First-principles data

compound, theory, remark, n at 1550 nm
amorphous Ge0.38Sb0.3Te0.06S0.26, r2SCAN with HSE06's shift, a learned potential made the glass, 4.595
amorphous Si25Te75, r2SCAN with HSE06's shift, a learned potential made the glass, 3.276
amorphous Ge0.28As0.37Te0.35, r2SCAN with HSE06's shift, a learned potential made the glass, 4.364
amorphous As0.31Sb0.26Se0.18S0.25, r2SCAN with HSE06's shift, a learned potential made the glass, 3.315
amorphous As0.35Sb0.3Se0.35, r2SCAN with HSE06's shift, a learned potential made the glass, 4.175
amorphous Si0.17Te0.56Se0.27, r2SCAN with HSE06's shift, a learned potential made the glass, 3.412
amorphous Ge0.44Te0.18Se0.07S0.31, r2SCAN with HSE06's shift, a learned potential made the glass, 3.346
amorphous As48Ge17S30Te5, r2SCAN with HSE06's shift, a learned potential made the glass, 3.149
amorphous Ge0.19Sb0.18Te0.51Se0.12, r2SCAN with HSE06's shift, a learned potential made the glass, 4.409
amorphous Ge0.22Te0.15S0.63, r2SCAN with HSE06's shift, a learned potential made the glass, 2.315
amorphous Ge0.09Se0.83S0.08, r2SCAN with HSE06's shift, a learned potential made the glass, 2.473
amorphous Ge0.15Sb0.34Se0.51, r2SCAN with HSE06's shift, a learned potential made the glass, 3.499
amorphous Ge0.25P0.06Se0.69, r2SCAN with HSE06's shift, a learned potential made the glass, 2.467